DFT results

## cubic CoNb (Pm-3m, No. 221)
DFT-r2SCAN results
largest atomic moment: 1.71 μB
magnetisation: 0.74 T
size of the spin polarisation at Fermi level: 25 %
lead of parallel spins over the best other order: 56.5 meV per magnetic atom

## triclinic C17H13N3O (P-1, No. 2)
r2SCAN+rVV10 results
mean Bader charge (C): 0.22 e
mean Bader charge (H): 0.11 e
mean Bader charge (O): -1.16 e
mean Bader charge (N): -1.30 e

## triclinic C10H12CuN4O6 (P-1, No. 2)
DFT-HSE06 results
sizes of the largest moments within atomic spheres (Cu): 0.74 μB

## tetragonal AlPbPt6 (P4/mmm, No. 123)
DFT-PBEsol results
remark: without LO-TO splitting
highest zone-center phonon frequency: 258 cm⁻¹

## orthorhombic Nd3SbO7 (Cmcm, No. 63)
DFT-r2SCAN results
hole mass (along b): 1.1 m_e
hole mass (along a): 2.4 m_e
hole mass (along c): 5.1 m_e

## GaSe (0001) [P63/mmc]/Si (100), coincidence cell 3
r2SCAN+rVV10 results
work of separation: 0.225 J/m²
shortest distance across: 2.86 Å
interface dipole: -0.554 eV

## Sr2CaMg3Sn4 (P-4m2)
DFT-r2SCAN results
interband ε2 (0.5 eV): 20
interband ε2 (0.75 eV): 12
interband ε2 (1 eV): 6.5
interband ε2 (1.25 eV): 6.1
interband ε2 (1.5 eV): 8.8
interband ε2 (2 eV): 20

## tetragonal Sn2PtPdMg2Li2 (P-4m2, No. 115)
DFT-r2SCAN results
nearest neighbours (Li–Mg): 2.78 Å
nearest neighbours (Mg–Pt): 2.78 Å
nearest neighbours (Li–Sn): 2.79 Å
nearest neighbours (Pd–Sn): 2.79 Å

## orthorhombic Ru4Sr2Ge2AsP (Amm2, No. 38)
r2SCAN+SOC results
density of states within about 0.4 eV of the Fermi level: 0.444 states/eV per atom

## tetragonal AgGdTe2 (P-421m, No. 113), temperature: 300
DFT-r2SCAN results
share of the heat-carrying phonons' scattering that is by four-phonon collisions at 300 K by the Boltzmann equation in r2SCAN: 12.1 %
free path beyond which half of the heat is carried at 300 K by the Boltzmann equation in r2SCAN: 25.3 nm

## triclinic TiCuO3 (P-1, No. 2)
DFT-r2SCAN results
rms displacement along one axis at 0 K (Cu): 0.041 Å
rms displacement along one axis at 0 K (Ti): 0.040 Å
rms displacement along one axis at 0 K (O): 0.055 Å

## AgGaTe2 (110) deposited on ZnSnSb2 (110)
r2SCAN+rVV10 with HSE06 band edges results
remark: not checked against measurements
valence offset (film less substrate): -0.52 eV
conduction offset (film less substrate): 0.17 eV

## monoclinic Bi2P4O13 (C2/c, No. 15)
DFT-r2SCAN results
remark: without LO-TO splitting
highest zone-center phonon frequency: 1263 cm⁻¹

## tetragonal Al2Ir2La (P4/nmm, No. 129)
DFT-r2SCAN results
states at the Fermi level per eV per atom of its element (La 5d): 0.49
states at the Fermi level per eV per atom of its element (La 4f): 0.061
states at the Fermi level per eV per atom of its element (Ir 5d): 0.29
states at the Fermi level per eV per atom of its element (Al 3p): 0.32

## amorphous Al73Zr10Si9Li8 oxide
r2SCAN+rVV10 results
remark: a learned potential made the glass
harmonic heat capacity (100 K): 0.222 J/(g K)
harmonic heat capacity (150 K): 0.383 J/(g K)
harmonic heat capacity (200 K): 0.524 J/(g K)
harmonic heat capacity (250 K): 0.639 J/(g K)
harmonic heat capacity (300 K): 0.729 J/(g K)
harmonic heat capacity (400 K): 0.855 J/(g K)

## tetragonal AgLi2AsO4 (I-42m, No. 121)
DFT-r2SCAN results
field gradient Vzz (Li): 0.14 ×10²¹ V/m²
field gradient's asymmetry (Li): 0.00
quadrupole coupling size (Li): 0.135 MHz
highest NQR line (Li): 0.067 MHz
field gradient Vzz (Ag): 7.68 ×10²¹ V/m²
field gradient's asymmetry (Ag): 0.00